Computed values

Within r²SCAN, Li31GdPO8Cl15 (P4mm) (remark: the magnetic order is undecided) is found to have a net magnetic moment of 7.00 μB per formula unit.